Within r2SCAN, Mg6AgSn5 intermetallic [Cmmm] is found to have a (ρλ)_max (worst transport axis) of 16.2 ×10⁻¹⁶ Ω m².

HfNb2Au6 intermetallic [R-3m] was studied in r2SCAN, where its stiffness matrix element C11 equals 294 GPa, its stiffness matrix element C12 equals 161 GPa, its stiffness matrix element C13 equals 92.3 GPa, its stiffness matrix element C33 equals 316 GPa, its stiffness matrix element C44 equals 37.3 GPa and its stiffness matrix element C14 equals -0.6 GPa.

Within r²SCAN+rVV10, 1L MoS2 on an In (101) electrode is found to have an ideal work of separation (unrelaxed) of 0.454 J/m², a vertical separation d_z at the interface of 3.13 Å, a work function Φ of the contact of 3.92 eV and a vacuum level (VL) shift due to the added sheet of 0.575 eV.

P-type conduction in Al4GeS7 [Pmn21] was studied in HSE06+SOC, where its absolute Seebeck coefficient S(T = 300 K) at doping level N = 1e+18 cm⁻³ equals 737 uV/K, its absolute Seebeck coefficient S(T = 300 K) at doping level N = 1e+19 cm⁻³ equals 538 uV/K, its absolute Seebeck coefficient S(T = 300 K) at doping level N = 1e+20 cm⁻³ equals 340 uV/K and its absolute Seebeck coefficient S(T = 300 K) at doping level N = 1e+21 cm⁻³ equals 140 uV/K.